Simulation summary

According to r2SCAN+rVV10, triclinic Cs₂Ge₂Pt (P-1, triclinic) has a volume of 32 Å³ per atom.